C5H3NOS (P21/c) by r2SCAN+rVV10 => carbon 2p occupation number per atom 2.6, occupied C 2p band center relative to the valence band maximum -5.22 eV, hydrogen 1s occupation number per atom 0.6, occupied H 1s band center relative to the valence band maximum -7.22 eV, oxygen 2p occupation number per atom 4.7, occupied O 2p band center relative to the valence band maximum -5.10 eV
Ba2Mn4O11Tb2 (Ibam) by r2SCAN+U => oxygen 2p occupation number per atom 5.1, occupied O 2p band center relative to the valence band maximum -3.13 eV
Cu5GaPt6 (Immm) by r²SCAN => platinum 5d occupation number per atom 9.1, occupied Pt 5d band centre relative to EF -3.11 eV, copper 3d occupation number per atom 9.7, occupied Cu 3d band centre relative to EF -2.34 eV, gallium 4s occupation number per atom 1.2, occupied Ga 4s band centre relative to EF -7.58 eV
AgNTe2 (Cmmm) by r2SCAN+rVV10 => tellurium 5p occupation number per atom 4.2, occupied Te 5p band centre relative to EF -2.66 eV
MgNi2SbO6 (R3) by r2SCAN+U => oxygen 2p occupation number per atom 5.1, occupied O 2p band centre relative to EF -3.40 eV
Ag3Ca6Pt (P21/m) by r²SCAN => platinum 5d occupation number per atom 9.5, occupied Pt 5d band centre relative to EF -2.99 eV, silver 4d occupation number per atom 9.9, occupied Ag 4d band centre relative to EF -5.17 eV
Mg2Mn3O8 (P63mc) by r2SCAN+U => manganese 3d occupation number per atom 4.8, occupied Mn 3d band center relative to the valence band maximum -4.08 eV, oxygen 2p occupation number per atom 5.1, occupied O 2p band center relative to the valence band maximum -2.97 eV
Ga2NTi6 (I4/mmm) by r²SCAN => nitrogen 2p occupation number per atom 4.2, occupied N 2p band centre relative to EF -5.29 eV